Computed values

SiO2–ZrO2–Al2O3 glass (79.6 mol% SiO2, 15.7 mol% ZrO2, 4.7 mol% Al2O3); r2SCAN+rVV10 (remark: a learned potential made the glass; the cells have voids); vibrational entropy at 300 K: 1.80 k_B per atom; vibrational zero-point energy: 98.1 meV/atom
glassy Fe46Ni38Hf16 (at.%); r2SCAN (remark: a learned potential made the glass); vibrational entropy at 300 K: 3.93 k_B per atom; vibrational zero-point energy: 32.9 meV/atom
glassy Fe71Ta17B12 (at.%); r2SCAN (remark: a learned potential made the glass); vibrational entropy at 300 K: 3.45 k_B per atom; vibrational zero-point energy: 41.9 meV/atom
(ZnO)0.389(MgO)0.292(SnO2)0.238(In2O3)0.081 glass; r2SCAN+rVV10 (remark: a learned potential made the glass); vibrational entropy at 300 K: 2.48 k_B per atom; vibrational zero-point energy: 64.1 meV/atom
Ge36P11Se53 glass (at.%); r2SCAN+rVV10 (remark: a learned potential made the glass); vibrational entropy at 300 K: 4.61 k_B per atom; vibrational zero-point energy: 30.3 meV/atom
20Li2O·80GeO2 glass; r2SCAN+rVV10 (remark: a learned potential made the glass); vibrational entropy at 300 K: 2.19 k_B per atom; vibrational zero-point energy: 77.5 meV/atom
(La2O3)0.471(HfO2)0.441(ZrO2)0.088 glass; r2SCAN+rVV10 (remark: a learned potential made the glass); vibrational entropy at 300 K: 2.93 k_B per atom; vibrational zero-point energy: 55.0 meV/atom
C58H42 glass (density 1.526 g/cm³); r2SCAN+rVV10 (remark: a learned potential made the glass); vibrational entropy at 300 K: 0.791 k_B per atom; vibrational zero-point energy: 223 meV/atom
C52H37Si11 glass (density 1.723 g/cm³); r2SCAN+rVV10 (remark: a learned potential made the glass); vibrational entropy at 300 K: 0.936 k_B per atom; vibrational zero-point energy: 199 meV/atom
amorphous As33Ga12Se31Te24; r2SCAN+rVV10 (remark: a learned potential made the glass); vibrational entropy at 300 K: 5.11 k_B per atom; vibrational zero-point energy: 24.7 meV/atom
C57N19Si16B8 glass (density 2.788 g/cm³); r2SCAN+rVV10 (remark: a learned potential made the glass; the alloy has partly unmixed); vibrational entropy at 300 K: 0.867 k_B per atom; vibrational zero-point energy: 141 meV/atom
amorphous Hf51La49 oxide; r2SCAN+rVV10 (remark: a learned potential made the glass); vibrational entropy at 300 K: 2.81 k_B per atom; vibrational zero-point energy: 58.4 meV/atom